First-principles data

Crystal  Symmetry  Case  expt.  Theory  Remark  Result
V8Rh  I4/mmm  double counting: fixed, bands: pbesol, kelvin: 600  -  PBEsol+DMFT at 600 K with a fixed double counting  -  minimum of the magnetic-ion character at the VBM and at the CBM (DMFT, 0 if gapless or if the gap is set by a wide band) 0.00 %; electronic heat capacity coefficient by DMFT 34.2 mJ/(mol K²)
Na4OBr2  I4/mmm  -  -  DFT-r2SCAN  -  phonon contribution to the entropy (T = 50 K) 37.1 J/(mol K); phonon contribution to the entropy (T = 100 K) 100.1 J/(mol K); phonon contribution to the entropy (T = 200 K) 193.2 J/(mol K); phonon contribution to the entropy (T = 298 K) 255.5 J/(mol K); phonon contribution to the entropy (T = 600 K) 373.1 J/(mol K); phonon contribution to the entropy (T = 1000 K) 461.3 J/(mol K)
Mn3B4  Immm  (100) biaxial strain, ε = -1.6%  -  PBEsol+DMFT  -  coefficient of the T-linear term in the electronic heat capacity 63.560 mJ/(mol K²)
Y5PdIn4  P4/mmm  -  -  DFT-r2SCAN  -  formation energy relative to the convex hull 46 meV atom⁻¹; atomization energy per atom 4.10 eV per atom; density of states at the Fermi level 0.54 per eV per atom; Sommerfeld constant without mass enhancement 12.8 mJ/(mol K²); density 6.59 g/cm³
SrPtO3  Cmcm  -  -  DFT-PBEsol  -  wavenumber of the lowest-lying optical phonon at the Brillouin zone centre (negative if imaginary) 103.4 cm⁻¹; orientation-averaged linear thermal expansion coefficient αL(300 K) 7.216 10⁻⁶/K; thermodynamic Grüneisen parameter γth at 300 K 1.318; constant-pressure heat capacity (Cp) at 300 K 98.10 J/(mol K); entropy at 298.15 K 101.05 J/(mol K)
FeOF3  P-1  -  -  r2SCAN+U+rVV10  -  phonon contribution to the entropy (T = 50 K) 17.0 J/(mol K); phonon contribution to the entropy (T = 100 K) 46.0 J/(mol K); phonon contribution to the entropy (T = 200 K) 96.0 J/(mol K); phonon contribution to the entropy (T = 298 K) 134.0 J/(mol K); phonon contribution to the entropy (T = 600 K) 211.5 J/(mol K); phonon contribution to the entropy (T = 1000 K) 272.5 J/(mol K)
Sc4Rh7P6  Im-3m  -  -  DFT-r2SCAN  -  formation energy relative to the convex hull 47 meV atom⁻¹; atomization energy per atom 5.57 eV per atom; density of states at the Fermi level 0.40 per eV per atom; Sommerfeld constant without mass enhancement 16.1 mJ/(mol K²); density 7.24 g/cm³
Mo7Ni3  C2/m  -  -  PBEsol+DMFT  -  coefficient of the T-linear term in the electronic heat capacity 21.75 mJ/(mol K²)
titanium orthosilicate (TiSiO4)  Cmmm  -  -  DFT-r2SCAN  -  orientation-averaged linear thermal expansion coefficient αL(300 K) 4.974 10⁻⁶/K; thermodynamic Grüneisen parameter γth at 300 K 1.325; constant-pressure heat capacity (Cp) at 300 K 99.00 J/(mol K); entropy at 298.15 K 72.00 J/(mol K)
FeCoGe4  Cmmm  -  -  DFT-r2SCAN  -  formation energy relative to the convex hull 191 meV atom⁻¹; atomization energy per atom 4.04 eV per atom; density of states at the Fermi level 0.20 per eV per atom; Sommerfeld constant without mass enhancement 2.88 mJ/(mol K²); density 6.76 g/cm³
HgCdSeS  R3m  -  -  r2SCAN+rVV10  -  phonon contribution to the entropy (T = 50 K) 44.4 J/(mol K); phonon contribution to the entropy (T = 100 K) 84.0 J/(mol K); phonon contribution to the entropy (T = 200 K) 140.4 J/(mol K); phonon contribution to the entropy (T = 298 K) 177.6 J/(mol K); phonon contribution to the entropy (T = 600 K) 245.2 J/(mol K); phonon contribution to the entropy (T = 1000 K) 296.0 J/(mol K)
Fe61Ti10B29 metallic glass (at.%)  -  -  -  DFT-r2SCAN  a learned potential made the glass  vibrational entropy at 300 K 2.77 k_B per atom; zero-point energy 54.3 meV atom⁻¹
ZrNb3  Immm  -  Nb0.75Zr0.25 (alloy, bcc, Im-3m): Sommerfeld coefficient = 8.9 mJ/(mol K²)  DFT-r2SCAN  -  formation energy relative to the convex hull 72 meV atom⁻¹; atomization energy per atom 6.18 eV per atom; density of states at the Fermi level 1.52 per eV per atom; Sommerfeld constant without mass enhancement 14.32 mJ/(mol K²); density 8.02 g/cm³
CuSiAsS  R3m  -  -  DFT-r2SCAN  -  phonon contribution to the entropy (T = 50 K) 10.8 J/(mol K); phonon contribution to the entropy (T = 100 K) 34.4 J/(mol K); phonon contribution to the entropy (T = 200 K) 78.4 J/(mol K); phonon contribution to the entropy (T = 298 K) 111.6 J/(mol K); phonon contribution to the entropy (T = 600 K) 176.4 J/(mol K); phonon contribution to the entropy (T = 1000 K) 226.4 J/(mol K)
RbMo2PoO8  C2/c  -  -  DFT-r2SCAN  -  formation energy relative to the convex hull 64 meV atom⁻¹; atomization energy per atom 4.95 eV per atom; density of states at the Fermi level 0.19 per eV per atom; Sommerfeld constant without mass enhancement 5.5 mJ/(mol K²); density 6.30 g/cm³; spin-orbit-corrected formation energy per atom -1.838 eV per atom
α-zirconium oxyphosphate (Zr2O(PO4)2)  -  -  -  DFT-r2SCAN  -  molar heat capacity at constant volume at 50 K 29 J/(mol K); molar heat capacity at constant volume at 100 K 84 J/(mol K); molar heat capacity at constant volume at 200 K 165 J/(mol K); molar heat capacity at constant volume at 298 K 213 J/(mol K); molar heat capacity at constant volume at 600 K 281 J/(mol K); molar heat capacity at constant volume at 1000 K 307 J/(mol K)